Simulation summary

According to PBE0, a C–Cu defect pair (C_O–Cu_i) in monoclinic hafnia [P21/c, no. 14] (remark: C_O–Cu_i(+7) may not be converged; C_O–Cu_i(+5) may not be converged; a level of C_O–Cu_i may be missing) has an E(7+/5+) - E_VBM of 2.28 eV.
At the r²SCAN level, YRh6As4 [P-6m2, no. 187] shows a Rh–As nearest-neighbor distance of 2.41 Å and an Y–As nearest-neighbor distance of 3.03 Å.
At the r²SCAN level, Sc2Pt [P-62m, no. 189] shows an unscreened plasma frequency of 2.25 eV, an RMS Fermi velocity of 2.02 ×10⁵ m/s, an interconnect figure of merit ρλ of 23.1 ×10⁻¹⁶ Ω m², a minimum plasma frequency of 1.67 eV, a maximum plasma frequency of 3.11 eV and a resistivity scaling figure of merit ρλ for the best axis of 15.4 ×10⁻¹⁶ Ω m².
According to r²SCAN, K2Pt(NO2)4Br2 [P21/c] has a vibrational free energy at 50 K of 82 meV/atom, a vibrational free energy at 100 K of 79 meV/atom, a vibrational free energy at 200 K of 63 meV/atom, a vibrational free energy at 298 K of 40 meV/atom, a vibrational free energy at 600 K of -65 meV/atom and a vibrational free energy at 1000 K of -255 meV/atom.
At the r²SCAN+U level, CuCrTiO4 [P-1, no. 2] shows a formation energy from the elements of -2.37 eV per atom.
At the r²SCAN level, Ca6CuIn5 [Cmmm, no. 65] shows a N(E_F) of 0.53 per eV per atom.
At the HSE level, LiCoP2O7 [P1, no. 1] shows a theoretical direct gap E_g^dir of 2.99 eV.
According to HSE, YbGe2VO7 [P1, no. 1] has a max. abs. magnetic moment per V atom (within atomic spheres) of 1.52 Bohr magnetons and a max. abs. magnetic moment per Yb atom (within atomic spheres) of 0.98 Bohr magnetons.
At the GGA-PBEsol level, the W2TiVO8 (100) surface [Imm2, no. 44] (10.1 Å slab) shows an average nearest-neighbour interatomic distance of 1.887 Å, a geometric slab thickness excluding atomic radii of 9.295 Å and a min. internuclear distance of 1.789 Å.
According to r²SCAN+rVV10, Na2CeSnBr8 [P2/m, no. 10] has a number of 5d electrons per cerium atom in filled states of 1.7, a number of 5s electrons per tin atom in filled states of 1.7, a mean energy of the filled tin 5s states measured from the Fermi level of -5.76 eV and a number of 5p electrons per tin atom in filled states of 1.6.
According to r²SCAN with HSE06 band edges, Te-site I in Sr2TeF2 [I4/mmm, no. 139] (under the most favorable growth conditions for the defect) (remark: further charges may be stable) has a formation energy in the +1 charge state with the Fermi level at the valence band maximum of -2.14 eV and a formation energy in the 0 charge state with the Fermi level at the valence band maximum of 0.83 eV.
At the r²SCAN+U level, NiAu2ZrO4 [Pm, no. 6] shows a formation energy from the elements of -1.75 eV per atom.
According to r²SCAN+rVV10, NaSn2IBr4 [C2/m, no. 12] has an effective mass of holes in a direction inclined at 17° to [101] of 0.50 m0, a hole effective mass along the b axis of 1.2 m0 and an effective mass of holes in a direction inclined at 6° to [10−1] of 1.3 m0.
According to r²SCAN, YSc6Se8 [Immm, no. 71] has a cell volume per atom of 22.1 Å³ per atom.
At the PET-MAD-S 1.6 (machine-learned potential) level, MoSiGe [P3212] (-0.75% biaxial strain in the (0001) plane) shows a lowest ω_opt(Γ) (< 0 if imaginary) of 162.3 1/cm.
According to r²SCAN+SOC, holes in CuScS2 [P3m1, no. 156] (remark: The undoped crystal's own electrons and holes change the coefficient by 10 μV/K or more up to 10¹⁸ per cm³ at 900 K, and the second set's often at heavier doping and lower temperature too. Those values hang on the gap, and on giving electrons and holes the same relaxation time. r2SCAN usually makes a gap too narrow. HSE06 gives these bands a gap of 1.89 eV) has a Seebeck coefficient S at T = 900 K and doping concentration 1e+18 cm⁻³ of 556 uV/K, a Seebeck coefficient S at T = 900 K and doping concentration 1e+19 cm⁻³ of 530 uV/K, a Seebeck coefficient S at T = 900 K and doping concentration 1e+20 cm⁻³ of 337 uV/K and a Seebeck coefficient S at T = 900 K and doping concentration 1e+21 cm⁻³ of 157 uV/K.
At the r²SCAN+rVV10 level, C10H10Br2Cl4CuN2 [C2/c] shows an average Bader charge of N of -1.36 e, an average Bader charge of H of 0.22 e, an average Bader charge of Cu of 0.97 e, an average Bader charge of C of 0.20 e, an average Bader charge of Br of 0.07 e and an average Bader charge of Cl of -0.64 e.
According to r²SCAN+rVV10 shifted to the HSE06 gap, PdSO3 [P21/m] has a long-wavelength refractive index of 2.15, a high-frequency dielectric constant ε_∞ of 4.63, a refractive index at 589 nm of 2.32, a long-wavelength Δn of 0.657, a refractive-index anisotropy at 589 nm of 0.908 and a threshold energy for direct absorption of 1 per micrometer of 2.70 eV.
At the r²SCAN+rVV10 with HSE06 band edges level, a film of pyrochlore Lu2Sn2O7(110) on cubic PbS(110) shows a valence band offset of Lu2Sn2O7 with respect to PbS of -2.60 eV and a conduction band offset of Lu2Sn2O7 with respect to PbS of 1.41 eV.
According to r²SCAN+rVV10, CrNb2Se6 [P-1, no. 2] has a bulk modulus of 34 GPa.
At the r²SCAN level, Mg2ZnAs2 [P3m1, no. 156] (remark: signs depend on the cell's orientation) shows a d33 (SHG) of 28.7 pm/V, a d22 (SHG) of 10.8 pm/V and a d31 (SHG) of 2.64 pm/V.
At the HSE06+SOC level, holes in thorium pyrophosphate (ThP2O7) [Pa-3, no. 205] (remark: The holes are so heavy that they may hop rather than move in bands, which the calculation assumes) shows a Seebeck coefficient S at T = 900 K and doping concentration 1e+18 cm⁻³ of 856 uV/K, a Seebeck coefficient S at T = 900 K and doping concentration 1e+19 cm⁻³ of 658 uV/K, a Seebeck coefficient S at T = 900 K and doping concentration 1e+20 cm⁻³ of 460 uV/K and a Seebeck coefficient S at T = 900 K and doping concentration 1e+21 cm⁻³ of 261 uV/K.
According to r²SCAN+U, Mg2Ge3O8 [P63mc, no. 186] has a density of 4.91 g/cm3 and an E_compound − E_competing phases of 55 meV/atom.
According to r²SCAN, the (001) surface of SrPrScO4 [P212121] has a surface energy of 1.00 J/m2.